First-principles data

AlCuFe$_2$C (space group No. 123) / LDA / orbital contribution to the magnetic moment of the most magnetic element: 0.014 Bohr magnetons / VRH Poisson's ratio: 0.314 / longitudinal acoustic velocity (polycrystalline average): 7.362 km/s / aggregate shear-wave velocity V$_S$: 3.831 km/s / Debye characteristic temperature from elastic data: 589.1 K
Ni / LDA / orbital contribution to the magnetic moment of the most magnetic element: 0.045 Bohr magnetons